Simulation summary

Mg3Rh2Cu3 (Pmmm) by r2SCAN -> ε_2^inter(0.5 eV) 58, ε_2^inter(0.75 eV) 47, ε_2^inter(1 eV) 33, ε_2^inter(1.25 eV) 27, ε_2^inter(1.5 eV) 24, ε_2^inter(2 eV) 16
HfZr2Pt (Imm2) by r2SCAN -> ε_2^inter(0.5 eV) 111, ε_2^inter(0.75 eV) 71, ε_2^inter(1 eV) 50, ε_2^inter(1.25 eV) 37, ε_2^inter(1.5 eV) 28, ε_2^inter(2 eV) 21